1. GdAgO3 [Pbcm]: r2SCAN volume of the unit cell 272.0 Å³, number of atoms in the cell 20, volume per atom 13.60 Å³
2. MnKNaF$_{4}$ [#107]: PBEsol volume of the unit cell (14 atoms) 216.9 Å³
3. CdRe$_{6}$GeC$_{2}$ [#123]: PET-OMat-S (machine-learned potential) volume of the unit cell 139.9 Å³, number of atoms in the cell 10
4. Mn$_{4}$Be$_{3}$Si$_{3}$O$_{12}$S [#218]: r²SCAN+rVV10 volume of the unit cell (Z = 2) 558.9 Å³, volume per atom 12.15 Å³
5. SrRu2As2 [I4/mmm]: PBEsol volume of the unit cell (10 atoms) 193.3 Å³, volume per atom 19.33 Å³
6. Al$_{7}$Fe$_{2}$Sr$_{3}$ [#166]: PBE volume of the unit cell (hexagonal axes) 749.2 Å³, number of atoms in the cell 36, volume per atom 20.81 Å³
7. HfTe$_{2}$ [#164]: PBE+D3(BJ) volume of the unit cell 85.66 Å³, number of atoms in the cell 3
8. HgZn$_{2}$CdSe$_{4}$ [#82]: HSE06 volume of the unit cell 415.8 Å³, number of atoms in the cell 16, volume per atom 25.99 Å³
9. Pd$_{9}$WMg$_{2}$ [#123]: r2SCAN volume of the unit cell (Z = 1) 181.1 Å³
10. Sr2HgPb [I4/mmm]: r²SCAN+rVV10 volume of the unit cell 517.1 Å³, number of formula units Z 4
11. WHf$_{11}$Y$_{12}$N$_{24}$ [#164]: r2SCAN volume of the unit cell (48 atoms) 613.9 Å³, volume per atom 12.79 Å³
12. LiSbS$_{2}$ [#123]: PBEsol volume of the unit cell 77.95 Å³, number of formula units Z 1
13. Fe5Co9NiSi5 [P21]: r2SCAN volume of the unit cell 439.6 Å³, number of atoms in the cell 40
14. VCr3 [Fm-3m]: PET-OMAD-S (machine-learned potential) volume of the unit cell (16 atoms) 183.5 Å³, volume per atom 11.47 Å³
15. HgZnSe2 [C2/m]: r²SCAN+D3(BJ) volume of the unit cell 346.8 Å³, number of formula units Z 4
16. ScGa3Se4Te2 [C2]: rev-vdW-DF2 volume of the unit cell 510.1 Å³, number of atoms in the cell 20
17. CrO [P42/mmc]: HSE06 (remark: not the ground state; doubtful) volume of the unit cell (Z = 2) 49.18 Å³, volume per atom 12.29 Å³
18. In$_{4}$Se$_{3}$ [#58]: HSE06 volume of the unit cell 808.1 Å³, number of atoms in the cell 28
19. Bi$_{4}$Sc$_{5}$Se [#71]: PET-MAD-S 1.6 (machine-learned potential) volume of the unit cell 517.7 Å³, number of atoms in the cell 20
20. Rh$_{5}$Sc$_{6}$ [#139]: r2SCAN volume of the unit cell 379.1 Å³, number of atoms in the cell 22
21. Zn$_{5}$Y [#191]: PBEsol volume of the unit cell (6 atoms) 97.48 Å³
22. Nb6GaPb [Pm-3]: AM05 volume of the unit cell (Z = 1) 142.9 Å³
23. AuHfTiO5 [P2/m]: r²SCAN+U volume of the unit cell (80 atoms) 1012 Å³
24. AlAgSe$_{2}$ [#84]: SevenNet-l3i5 (machine-learned potential) volume of the unit cell (Z = 2) 253.3 Å³, volume per atom 31.66 Å³